Computed values

| crystal | symmetry | functional | remark | magnetic moment [μB per formula unit] |
|---|---|---|---|---|
| spinel-type Al$_{2}$HgSe$_{4}$ | - | r2SCANh | - | 0.00 |
| CrBrI$_{2}$ | Cmcm | HSE06 | not the ground state | 3.0 |
| Bi$_{2}$Sr$_{5}$Te$_{2}$S$_{6}$ | P$\bar{3}$m1 | r2SCAN+rVV10 | - | 0.00 |
| Cu$_{3}$IrY$_{4}$ | Pmm2 | r2SCAN | - | 0.00 |
| Na2CoSiO4 | C2/m | PBEsol | another spin order may be lower | 3.00 |
| PtAg$_{24}$P$_{7}$Te$_{32}$ | P1 | r2SCAN+rVV10 | - | 0.00 |
| CoPd$_{6}$Fe | P4/mmm | PBEsol+SOC | - | 7.13 |
| ZnNi$_{5}$Se | P4/mmm | r2SCAN | - | 0.00 |
| CoFe$_{4}$Se$_{8}$ | C2/m | PBEsol | another spin order may be lower | 2.35 |
| LaTa2W2O11Cl2 | I4/mmm | r2SCAN+D4 | the magnetic order is undecided | 0.62 |
| Ga$_{3}$MnSc$_{2}$ | Fmmm | r2SCAN | - | 0.00 |
| YBO3 | R-3c | r2SCAN | - | 0.00 |
| Fe$_{2}$BaP$_{4}$O$_{14}$ | C2/c | HSE06 | not the ground state | 10.00 |
| K11Nb11V6O48 | P-3m1 | r2SCAN+rVV10 | - | 0.00 |
| BaSr2NiS4 | C2/c | PBEsol | not the ground state | 2.00 |
| Na$_{2}$HgC$_{2}$O$_{6}$ | R$\bar{3}$ | HSE06 | - | 0.00 |
| Ru$_{3}$TiSc$_{2}$Li$_{2}$O$_{12}$ | P1 | PBEsol | another spin order may be lower | 2.60 |
| BeLiPO$_{4}$ | Pc | r2SCAN0 | - | 0.00 |
| MnLi$_{2}$O$_{3}$ | R$\bar{3}$m | r2SCAN+U | - | 3.0 |
| Ba$_{3}$Lu$_{4}$P$_{6}$O$_{24}$ | P2$_{1}$ | r2SCAN | - | 0.00 |
| Cd2TeSe | P-4m2 | r2SCAN+rVV10 | - | 0.00 |
| Ga$_{2}$Be$_{7}$Cd$_{31}$S$_{40}$ | P1 | r2SCANh | - | 0.00 |
| MnSr$_{2}$O$_{4}$ | I4/mmm | r2SCAN | - | 0.00 |
| MgBe2P2 | P-3m1 | r2SCAN+rVV10 | - | 0.00 |